Computed values

Formula	Symmetry	Theory	Result
CuTcO4	I41/a	r2SCAN+U	conventional cell volume 324.2 Å³; number of formula units Z 4; volume per atom 13.51 Å³
rhenium phosphide (Re2P)	Pnma	vdW-DF-cx	conventional cell volume 163.1 Å³; number of formula units Z 4; volume per atom 13.59 Å³
Zn4CO	P1	r2SCAN	conventional cell volume (72 atoms) 954.0 Å³
titanium molybdenum nitride (TiMo3N4)	P-6m2	r2SCAN	conventional cell volume (8 atoms) 79.53 Å³
calcium pyrotantalate	C2/m	r2SCAN	conventional cell volume 352.5 Å³; number of formula units Z 2; volume per atom 16.02 Å³
intermetallic WCrFe	Imma	r2SCAN	conventional cell volume (12 atoms) 152.6 Å³; volume per atom 12.72 Å³
G-phase Nb6Co16Ge7	-	r2SCAN	conventional cell volume (116 atoms) 1467 Å³
intermetallic Fe5Co2Al7	C2/m	r2SCAN	conventional cell volume 341.6 Å³; number of atoms in the cell 28
Ni7O8	C2/m	r2SCAN+U	conventional cell volume (Z = 2) 283.2 Å³; volume per atom 9.440 Å³
Al2 As2 In2 P1 Sb1	Pm	PBEsol	conventional cell volume 208.7 Å³; number of formula units Z 1
intermetallic Mn3Ni9Ga4	P4/mmm	r2SCAN	conventional cell volume 188.2 Å³; number of formula units Z 1
intermetallic ZnInAl10	C2/m	r2SCAN	conventional cell volume (24 atoms) 399.0 Å³
calcium iron oxide (Ca5Fe3O12)	P-1	r2SCAN+U	conventional cell volume 228.8 Å³; number of atoms in the cell 20
C1 Li2 S2 Sm2	R-3m	PBE	conventional cell volume (hexagonal axes, Z = 3) 384.5 Å³
Ca1 Lu1 Sc1 Se2 Te2	P2/m	PBEsol	conventional cell volume (7 atoms) 197.7 Å³
intermetallic TaWMoCo5	Amm2	PET-OMat-S (machine-learned potential)	conventional cell volume 201.6 Å³; number of formula units Z 2
intermetallic TaVMoOs	P4/nmm	r2SCAN	conventional cell volume 120.7 Å³; number of formula units Z 2
wolframite-type scandium tantalate	-	PBE	conventional cell volume 143.0 Å³; number of atoms in the cell 12
titanium tin oxide (Ti3Sn11O7)	P21	r2SCAN	conventional cell volume (42 atoms) 980.7 Å³; volume per atom 23.35 Å³
B3 C3 Sc1	R-3c	r2SCAN	conventional cell volume (hexagonal axes) 431.3 Å³; number of formula units Z 6
Pb4SeS3	Pm-3m	PET-OMat-S (machine-learned potential)	conventional cell volume 222.9 Å³; number of atoms in the cell 8
Ba2 Ca1 Mg2 Pb1 Sb3	P-3m1	r2SCAN	conventional cell volume (18 atoms) 635.6 Å³; volume per atom 35.31 Å³
YScRhPt	P4mm	r2SCAN+SOC	conventional cell volume 75.17 Å³; number of formula units Z 1
AgAl2O2(AsO4)	C2/c	r2SCAN	conventional cell volume 503.6 Å³; number of atoms in the cell 40
intermetallic Ta4Nb4MnFe	Cmmm	r2SCAN+rVV10	conventional cell volume (20 atoms) 324.6 Å³
AgNiCl3	R3c	r2SCAN+U	conventional cell volume (hexagonal axes, 30 atoms) 601.8 Å³
intermetallic YPdAg4	R3m	optB86b-vdW	conventional cell volume (hexagonal axes) 337.0 Å³; number of atoms in the cell 18
ordered K0.5Li0.5NbO3	R3	BLYP	conventional cell volume (hexagonal axes) 402.4 Å³; number of atoms in the cell 30
vanadium oxide (V2O)	P-3m1	LDA	conventional cell volume 29.81 Å³; number of atoms in the cell 3
intermetallic ZrTa2Nb3	P4/mmm	PET-OMAD-S (machine-learned potential)	conventional cell volume 109.3 Å³; number of atoms in the cell 6
intermetallic Ti3In	Cmcm	PBEsol	conventional cell volume 278.7 Å³; number of formula units Z 4
barium lead zirconium oxide (BaPbZr2O6)	Amm2	PBEsol	conventional cell volume 291.3 Å³; number of atoms in the cell 20